DFT results

Calculations on I6 Pb1 Pd1 in R-3m with LDA yield a unit-cell volume (hexagonal axes, Z = 3) of 901.8 Å³. With PET-OMAD-S (machine-learned potential), we obtain for Ga1 In1 N2 in R-3m a conventional cell volume (hexagonal axes, 12 atoms) of 132.1 Å³. Calculations on Ca1 Hf1 Ni2 in P4/mmm with r2SCAN+rVV10 yield a cell volume (Z = 1) of 70.56 Å³ and a volume per atom of 17.64 Å³. Calculations on Cs8 H1 N21 O1 in Pmm2 with r²SCAN yield a volume of the conventional unit cell (31 atoms) of 697.5 Å³ and a volume per atom of 22.50 Å³. With r²SCAN, we obtain for LiMn2P in F-43m a unit cell volume (16 atoms) of 183.7 Å³. With PET-OMAD-S (machine-learned potential), we obtain for Si2C3 in I-4m2 a unit cell volume of 188.0 Å³, a number of formula units Z of 4 and a volume per atom of 9.398 Å³. With r²SCAN, we obtain for Ag1 Cu7 In1 in Imm2 a volume of the conventional unit cell of 238.1 Å³ and a number of formula units Z of 2. Calculations on RbAgCuCl3 in P21 with HSE06 yield a conventional cell volume (Z = 2) of 348.0 Å³.